{"compound": "Ba₃Sb₂O", "space_group": "Pbam", "system": "Vac_O, in the growth regime where the defect forms most readily", "method": "r2SCAN+rVV10 with HSE06 band edges", "remark": "further charges may be stable", "formation energy with Fermi level in mid gap [eV]": 0.71}
{"compound": "WZn₂O₄", "space_group": "C2/c", "system": "Zn_W, in the growth regime where the defect forms most readily", "method": "r2SCAN with HSE06 band edges", "remark": "further charges may be stable", "formation energy with Fermi level in mid gap [eV]": 2.43}
{"compound": "InKBr₃", "space_group": "P3̄", "system": "Vac_Br, 6g (0.09, 0.39, 0.12), in the defect's most favourable growth limit", "method": "r2SCAN+rVV10 with HSE06 band edges", "formation energy with Fermi level in mid gap [eV]": 0.36}
{"compound": "MgNa₆S₄", "space_group": "P6₃mc", "system": "Mgᵢ, in the growth regime where the defect forms most readily", "method": "r2SCAN with HSE06 band edges", "remark": "further charges may be stable", "formation energy with Fermi level in mid gap [eV]": -0.73}
{"compound": "3R-AlAgO₂", "system": "F_O, equilibrated with the crystal's decomposition phases", "method": "r2SCAN with HSE06 band edges", "remark": "further charges may be stable", "formation energy with Fermi level in mid gap [eV]": 1.32}
{"compound": "AlScN₂", "space_group": "Pmc2₁", "system": "Fe_Sc, in the growth regime where the defect forms most readily", "method": "r2SCAN with HSE06 band edges", "formation energy with Fermi level in mid gap [eV]": 0.55}
{"compound": "BeCu₂SiSe₄", "space_group": "I4̄2m", "system": "Al_Si, in the growth regime where the defect forms most readily", "method": "r2SCAN with HSE06 band edges", "formation energy with Fermi level in mid gap [eV]": -0.25}
{"compound": "ScO₂", "space_group": "C2/m", "system": "Cl_O, 4i site at (0.4, 0, 0.55), in equilibrium with the host's decomposition products", "method": "r2SCAN with HSE06 band edges", "formation energy with Fermi level in mid gap [eV]": 4.88}